First-principles data

Compound & Space group & Theory & Result & measured \\
\hline
BiAlO$_3$ & R3m & r2SCAN & spontaneous electric polarisation (P$_s$) 104 μC/cm2; switching energy barrier ΔE (upper limit) 70.5 meV/atom; upper bound on the polar well depth 70.5 meV/atom; upper bound on the ideal switching field 15.1 MV/cm; E$_{nonpolar}$ − E$_{polar}$ 70.5 meV/atom & - \\
Bi$_2$MnSnO$_6$ & R3 & r2SCAN+U & spontaneous electric polarisation (P$_s$) 103 μC/cm2; switching energy barrier ΔE (upper limit) 133 meV/atom; upper bound on the polar well depth 22.1 meV/atom; upper bound on the ideal switching field 52.7 MV/cm; E$_{nonpolar}$ − E$_{polar}$ 22.1 meV/atom & - \\
LiBeSb & P6$_3$mc & r2SCAN & spontaneous electric polarisation (P$_s$) 55.9 μC/cm2; switching energy barrier ΔE (upper limit) 63.1 meV/atom; upper bound on the polar well depth 61.2 meV/atom; upper bound on the ideal switching field 25.0 MV/cm; E$_{nonpolar}$ − E$_{polar}$ 61.2 meV/atom & - \\
wurtzite ZnO & P63mc & r2SCAN & spontaneous electric polarisation (P$_s$) 84.5 μC/cm2; switching energy barrier ΔE (upper limit) 59.1 meV/atom; upper bound on the polar well depth 59.1 meV/atom; upper bound on the ideal switching field 20.5 MV/cm; E$_{nonpolar}$ − E$_{polar}$ 59.1 meV/atom & - \\
SrBi$_2$Ta$_2$O$_9$ & Cmc2$_1$ & r2SCAN+rVV10 & spontaneous electric polarisation (P$_s$) 7.6 μC/cm2; switching energy barrier ΔE (upper limit) 10.9 meV/atom; upper bound on the polar well depth 10.9 meV/atom; upper bound on the ideal switching field 25.0 MV/cm; E$_{nonpolar}$ − E$_{polar}$ 10.9 meV/atom & spontaneous polarisation = 5.8 μC/cm² (ceramic, 298 K) \\
MoO$_2$Br$_2$ & Cc & r2SCAN+rVV10 & spontaneous electric polarisation (P$_s$) 30.8 μC/cm2; switching energy barrier ΔE (upper limit) 7.8 meV/atom; upper bound on the polar well depth 7.8 meV/atom; upper bound on the ideal switching field 3.0 MV/cm; E$_{nonpolar}$ − E$_{polar}$ 7.8 meV/atom & - \\
AgAlS$_2$ & P3m1 & r2SCAN & spontaneous electric polarisation (P$_s$) 15.5 μC/cm2; upper bound on the polar well depth -16.8 meV/atom; upper bound on the ideal switching field 93.4 MV/cm; E$_{nonpolar}$ − E$_{polar}$ -16.8 meV/atom & - \\
Ba$_5$OSe$_4$ & I4 & r2SCAN+rVV10 & spontaneous electric polarisation (P$_s$) 9.8 μC/cm2; switching energy barrier ΔE (upper limit) 16.9 meV/atom; upper bound on the polar well depth 16.9 meV/atom; upper bound on the ideal switching field 12.8 MV/cm; E$_{nonpolar}$ − E$_{polar}$ 16.9 meV/atom & - \\
HoScS$_3$ & Pnma & r2SCAN & spontaneous electric polarisation (P$_s$) 0.0 μC/cm2 & - \\